Computed values

- Rb<sub>10</sub>Au<sub>4</sub>S [#166]: DFT-r2SCAN calculated bandgap 0.00 eV
- Nd<sub>2</sub>Ni<sub>2</sub>Al [#71]: DFT-r2SCAN bare conduction-electron plasma energy E<sub>p</sub> 3.70 eV, minimum unscreened plasma energy over polarizations 3.35 eV, position of the lowest plasmon resonance 13.08 eV, −Re(ε)/Im(ε) at a wavelength of 633 nm 0.10, solar energy absorption of an opaque layer 39 %, fraction of daylight transmitted by a 10-nm-thick film 21 %